alpha-PbO2-type GeO2 by r2SCAN meta-GGA => hole self-trapping energy 0.62 eV, ε_STH − ε_VBM 1.77 eV
orthorhombic DyAsTe (Pnma) by r2SCAN meta-GGA (remark: no self-trapped carrier was found) => hole self-trapping energy 0.00 eV